When melilite-type O7Si2Sr2Zn(110) surface (terminated by Sr over 2 O and, on the other side, terminated by SiO over 2 O) is calculated with r²SCAN, the average surface energy is 1.20 J m-2, the energy of filled surface states above the top of the valence band is 0.23 eV, the surface LUMO depth below the bulk conduction band minimum is 0.61 eV and the average isotropic surface stress (positive = tensile) is -0.4 N/m.